Simulation summary

compound & symmetry & functional & D(E$_F$) [per eV per atom] \\
\hline
AgPdSe3 & C2/m & DFT (r2SCAN) & 0.35 \\
InSrZn$_3$ & I4mm & DFT (r2SCAN) & 0.43 \\
MnRh$_5$V$_4$ & P4/mmm & DFT (r2SCAN) & 0.81 \\
CCr$_4$P$_2$ & P$\bar{6}$2m & DFT (r2SCAN) & 0.35 \\
MnRuV$_4$ & Cmmm & DFT (r2SCAN) & 0.61 \\
Nb$_3$Pt$_3$Rh$_2$ & Pmmm & DFT (r2SCAN) & 0.64 \\
Ag$_3$Cs$_4$CuF$_{12}$ & Im$\bar{3}$m & r²SCAN+U & 0.13 \\
Hg$_3$Th & P6$_3$/mmc & DFT (r2SCAN) & 0.52 \\
Ga$_2$Pt$_8$V & C2/m & DFT (r2SCAN) & 0.82 \\
CaInMgY & F$\bar{4}$3m & DFT (r2SCAN) & 0.44 \\
Al$_2$CNY$_6$ & Fm$\bar{3}$m & DFT (r2SCAN) & 0.28 \\
CuNi$_3$Pd & C2/m & DFT (r2SCAN) & 0.96 \\
Al$_7$Au$_4$Ca$_3$ & C2/m & DFT (r2SCAN) & 0.35 \\
AuLaPb & P6$_3$/mmc & DFT (r2SCAN) & 0.18 \\
AlNbV & Imma & DFT (r2SCAN) & 0.72 \\
CoNiIr4 & Cmc21 & DFT (r2SCAN) & 1.10 \\
Co$_{15}$Cu$_2$La$_2$ & R$\bar{3}$m & DFT (r2SCAN) & 0.73 \\
CaPd$_6$Sb$_4$ & P$\bar{6}$m2 & DFT (r2SCAN) & 0.38 \\
AgPdZn$_2$ & Fm$\bar{3}$m & DFT (r2SCAN) & 0.29 \\
InSnY$_2$ & P4/mmm & DFT (r2SCAN) & 0.65 \\
Ag$_2$Se$_3$Sn & Imm2 & r²SCAN+rVV10 & 0.030 \\
CGaHf$_2$ & R3m & DFT (r2SCAN) & 0.22 \\
Sr3Fe2TcO9 & C2/m & r²SCAN+U & 0.20 \\
Au$_2$Ga$_3$La & P6/mmm & DFT (r2SCAN) & 0.30 \\